Within r2SCAN with spin–orbit coupling, electrons in Na2PtC2 (P-3m1) (remark: The undoped crystal's own electrons and holes change the coefficient by 10 μV/K or more up to 10¹⁸ per cm³ at 300 K, up to 10¹⁹ at 600 K and up to 10²⁰ at 900 K, and the second set's often at heavier doping and lower temperature too. Those values hang on the gap, and on giving electrons and holes the same relaxation time. r2SCAN usually makes a gap too narrow. HSE06 gives these bands a gap of 0.62 eV) is found to have a peak relaxation-time-normalized power factor at 900 K with S at least 100 μV K⁻¹ in absolute value of 33 ×10¹⁰ W/(m K² s).